Calculated properties

Calculations on Sm(NH2SO3)3·2H2O (space group P-1) with r2SCAN+rVV10 yield a second-order elastic constant C44 of 17.7 GPa, a second-order elastic constant C55 of 22.4 GPa, a second-order elastic constant C66 of 12.4 GPa, a second-order elastic constant C14 of -6.1 GPa, a second-order elastic constant C15 of 4.9 GPa and a second-order elastic constant C16 of -2.9 GPa.